{"formula": "In2STe", "sg": "P4/mmm", "xc": "PBEsol", "volume of the conventional unit cell [Å³]": 103.2, "number of formula units Z": 1}
{"formula": "Bi2BrLuO4", "sg": "P4/mmm", "xc": "PBE", "cell volume (Z = 1) [Å³]": 139.8}
{"formula": "Rb2SnPbAsBi", "sg": "Pm", "xc": "PET-OMat-S (machine-learned potential)", "unit cell volume (12 atoms) [Å³]": 475.7}
{"formula": "AgGaSe2", "sg": "C2", "xc": "LDA", "unit cell volume (8 atoms) [Å³]": 188.7}
{"formula": "ordered Hf0.5Zr0.5O2", "sg": "Cmmm", "xc": "MACE-MPA-0 (machine-learned potential)", "volume of the conventional unit cell (12 atoms) [Å³]": 156.5, "volume per atom [Å³]": 13.04}
{"formula": "MgN6Zr4", "sg": "C2", "xc": "HSE06", "unit cell volume (22 atoms) [Å³]": 279.8, "volume per atom [Å³]": 12.72}
{"formula": "ordered Hf0.5Ti0.5Cl4", "sg": "P2", "xc": "PBE+D3(BJ)", "cell volume V (10 atoms) [Å³]": 260.4}
{"formula": "RuNi2Si2", "sg": "I4/mmm", "xc": "PBEsol", "unit cell volume [Å³]": 120.8, "number of formula units Z": 2, "volume per atom [Å³]": 12.08}